Simulation summary

Ti4RhZn (P4/mmm) by r2SCAN meta-GGA -> mean atoms-in-molecules (AIM) basin volume for Rh 21.2 Å^3, mean atoms-in-molecules (AIM) basin volume for Zn 19.3 Å^3
Cu₂Ag₂Cl₅ (No. 11) by r²SCAN+U+rVV10 -> mean atoms-in-molecules (AIM) basin volume for Ag 18.7 Å^3, mean atoms-in-molecules (AIM) basin volume for Cu 13.1 Å^3, mean atoms-in-molecules (AIM) basin volume for Cl 24.7 Å^3